compound & symmetry & functional & unit-cell volume (Z = 1) [Å³] & volume per atom [Å³] \\
\hline
KPu2Br6 & P-31m & r2SCAN+U & 353.7 & 39.30 \\